Computed values

Calculations on monoclinic ordered Y3PtTe1.5Se0.5 (C2/m) with r2SCAN+rVV10 yield a shear modulus of 32.7 GPa, a Young's modulus of 84.9 GPa, a Poisson ratio of 0.30, a density of 7.12 g/cm³, a hydrostatic bulk modulus of 69.3 GPa and a universal anisotropy index of 0.66.

With r2SCAN, we obtain for orthorhombic Ir2YB2 (Fddd) a mean interband ε2 from 800 to 2500 nm of 18.

Calculations on orthorhombic Bi24O41As2 (P222) with r2SCAN yield a formation energy of -1.33 eV per atom.

With r2SCAN, we obtain for Zr migration by the interstitial mechanism in YOF (R-3m) (rhombohedral, charge +2, unpaired electrons: 2) (remark: In r2SCAN the search met a form with two or more host atoms on other elements' sites, 4.4 eV under the path's top; If the spin changes on the way, to 0 unpaired electrons, the barrier in r2SCAN could be as low as 4.44 eV; If the spin changes on the way, to 0 unpaired electrons, the barrier in HSE06 could be as low as 4.43 eV) a migration barrier (within the (0 0 1) plane) of 4.62 eV and a upper bound on the migration barrier (in all three dimensions) of 5.07 eV.

With r2SCAN, we obtain for Mg2In9Ga (P4/mmm) a nearest neighbours (In–Ga) of 3.22 Å, a nearest neighbours (In–In) of 3.22 Å and a nearest neighbours (Mg–In) of 3.22 Å.

With r2SCAN, we obtain for CsFeMoO5 (P31) a bulk modulus of 18 GPa.

With r2SCAN+rVV10, we obtain for barium stannate (110) (Pm-3m) with a V3Sn(110) (Pm-3n) overlayer (remark: this method failed a lab check: work of separation) a work of separation of 3.90 J/m².

Calculations on triclinic CuFe2As2O10H2 (P-1) with r2SCAN+U yield a quadrupole coupling size (As) of 22.5 MHz and a highest NQR line (As) of 12.2 MHz.

With r2SCAN, we obtain for rhombohedral Mo3Te4 (R-3) (600 K) (remark: metallic, and in good metals electrons carry most of the heat; the lattice part leaves out scattering by electrons, so may be too high) a lattice thermal conductivity (a) of 2.4 W/(m K), a lattice thermal conductivity (b) of 2.4 W/(m K) and a lattice thermal conductivity (c) of 2.3 W/(m K).

Calculations on rhombohedral IrLi8O6 (R-3) with r2SCAN yield an elastic constant (C15) of -46.5 GPa.

With r2SCAN, we obtain for cubic GaIrMnCr (F-43m) an elastic constant (C11) of 210 GPa, an elastic constant (C12) of 144 GPa and an elastic constant (C44) of 131 GPa.

With r2SCAN, we obtain for trigonal Mn2CaAs2 (P-3m1) a nearest neighbours (Mn–As) of 2.52 Å and a nearest neighbours (Ca–As) of 3.03 Å.

With r2SCAN, we obtain for AmSi2 (I41/amd) a field gradient Vzz (Si) of -2.55 ×10²¹ V/m² and a field gradient's asymmetry (Si) of 0.51.

Calculations on CB electrons in rhombohedral Bi2GeSe4 (R3m) with HSE06 with spin–orbit coupling yield a highest power factor over relaxation time (300 K) of 8.8 ×10¹⁰ W/(m K² s), a highest power factor over relaxation time (600 K) of 22 ×10¹⁰ W/(m K² s) and a highest power factor over relaxation time (900 K) of 35 ×10¹⁰ W/(m K² s).

Calculations on C10H12N2O2S (P-1) with r2SCAN+rVV10 yield an energy above hull of 174 meV/atom, a cohesive energy of 4.79 eV/atom and a density of 1.41 g/cm³.

With r2SCAN, we obtain for hexagonal BiAu4Y (P6/mmm) a formation energy of -0.45 eV per atom.